Calculated properties

r2SCAN with HSE06 band edges run on C4 N4 Pt1 Rb2 [No. 74], H_i center, at the chemical potential limit most favorable to the defect finished: defect formation energy with E_F halfway between the VBM and CBM = 1.19 eV
r2SCAN with HSE06 band edges run on Rb4Mg3H10 [Cmce], Sr on Rb's site, site 8f at 0 0.04 0.36, in equilibrium with the phases into which the crystal would decompose (remark: further charges may be stable) finished: defect formation energy with E_F halfway between the VBM and CBM = -0.25 eV
r2SCAN+rVV10 with HSE06 band edges run on InAlSb2 [R3m], interstitial Al, in the growth that favours it most (remark: further charges may be stable) finished: defect formation energy with E_F halfway between the VBM and CBM = 2.64 eV
r2SCAN with HSE06 band edges run on Ga2 Ge2 O8 Sr1 [No. 14], Ga_Ge center, crystallographic site 4e at (0.06, 0.08, 0.74), synthesis conditions most favoring the defect finished: defect formation energy with E_F halfway between the VBM and CBM = 1.25 eV
r2SCAN with HSE06 band edges run on orthorhombic Ca2Ge, Ca_i center, at the chemical potential limit most favorable to the defect (remark: further charges may be stable) finished: defect formation energy with E_F halfway between the VBM and CBM = 2.38 eV
r2SCAN+rVV10 with HSE06 band edges run on Nd1 S2 Tl1 [No. 166], V_S center, at the chemical potential limit most favorable to the defect finished: defect formation energy with E_F halfway between the VBM and CBM = 2.71 eV
r2SCAN with HSE06 band edges run on cubic Cu3N, Mg_Cu center, in equilibrium with the competing phases the host would decompose into (remark: further charges may be stable) finished: defect formation energy with E_F halfway between the VBM and CBM = 0.40 eV
r2SCAN+rVV10 with HSE06 band edges run on AgZnInSe3 [Cm], F on Se's site, site 2a at 0.5 0 0.27, in the growth that favours it most (remark: further charges may be stable) finished: defect formation energy with E_F halfway between the VBM and CBM = 1.19 eV
r2SCAN with HSE06 band edges run on Ag2 Ba1 Mg1 O8 V2 [No. 147], Al_Mg center, in equilibrium with the competing phases the host would decompose into (remark: further charges may be stable) finished: defect formation energy with E_F halfway between the VBM and CBM = 0.51 eV
r2SCAN with HSE06 band edges run on stannite Cu2CdGeSe4, In_Cd center, at the chemical potential limit most favorable to the defect finished: defect formation energy with E_F halfway between the VBM and CBM = 0.24 eV
r2SCAN with HSE06 band edges run on SrBi6O4(PO4)4 [P-1], La on Sr's site, in the growth that favours it most finished: defect formation energy with E_F halfway between the VBM and CBM = -0.96 eV
r2SCAN with HSE06 band edges run on Ca2 Ge1 O4 [No. 62], H_i center, at the chemical potential limit most favorable to the defect finished: defect formation energy with E_F halfway between the VBM and CBM = 0.67 eV